First-principles data

Al10Si2O19 (space group Pm) | r2SCAN | volume of the unit cell (Z = 1) 346.6 Å³